crystal; symmetry; method; result
Ba4AsI2Cl; P2/m, monoclinic; r²SCAN+rVV10; "ΔE_hull 31 meV/atom; E_coh 3.85 eV/atom; electronic DOS g(EF) 0.46 per eV per atom; bare Sommerfeld coefficient 8.64 mJ/(mol K²); mass density 4.97 g/cc; E_form (SOC) -1.822 eV/atom"
TiV2W; F-43m; r2SCAN; "ΔE_hull 56 meV/atom; E_coh 5.49 eV/atom; electronic DOS g(EF) 0.93 per eV per atom; bare Sommerfeld coefficient 8.76 mJ/(mol K²); mass density 9.25 g/cc; E_form (SOC) 0.018 eV/atom"
Pd3Te2Se6; R-3, rhombohedral; r2SCAN; "ΔE_hull 64 meV/atom; E_coh 3.12 eV/atom; electronic DOS g(EF) 0.58 per eV per atom; bare Sommerfeld coefficient 15.0 mJ/(mol K²); mass density 6.75 g/cc; E_form (SOC) -0.202 eV/atom"
Ni4Rh2Zn; C2/m, monoclinic; r2SCAN; "ΔE_hull 54 meV/atom; E_coh 4.50 eV/atom; electronic DOS g(EF) 0.80 per eV per atom; bare Sommerfeld coefficient 13.23 mJ/(mol K²); mass density 10.05 g/cc"